Calculated properties

When the point defect V_Ca× in Ca2Pd3Si (calcium palladium silicide) (R-3m) (supercell size: 24 atoms) is calculated with MS0, the average DOS within approximately ±0.4 eV of the Fermi level is 0.326 states/eV per atom.
When Sc3Ag3VS8 (scandium silver vanadium sulfide) (R-3m) is calculated with HSE06, the average DOS within approximately ±0.4 eV of the Fermi level is 0.394 states/eV per atom, the spin polarisation of the electronic states near the Fermi level is 28.36 % and the maximum spin magnetic moment on a single atom is 1.782 Bohr magnetons.
When the point defect Mg_In in Ca-In compound Ca5In (P4/mmm) (site fraction 1/4) is calculated with LDA, the average DOS within approximately ±0.4 eV of the Fermi level is 1.019 states/eV per atom.
We ran HISS on the point defect Ga_Sn in Pd-Cu-Sn compound Pd2CuSn (P4/mmm) (site fraction 1/8) and found that its average DOS within approximately ±0.4 eV of the Fermi level is 0.343 states/eV per atom.